DFT results

LaMn2Si2B(101) slab [P4/mmm], terminated by half a layer of MnB, with Si beneath | DFT-r2SCAN | shift of the outer Mn atoms toward the vacuum, relative to the slab midplane: -0.08 Å | shift of the outer B atoms toward the vacuum, relative to the slab midplane: 0.01 Å
BaPr2ZnO5(101) slab [I4/mcm], terminated by half a layer of O, with Pr beneath | DFT-r2SCAN | shift of the outer O atoms toward the vacuum, relative to the slab midplane: -0.26 Å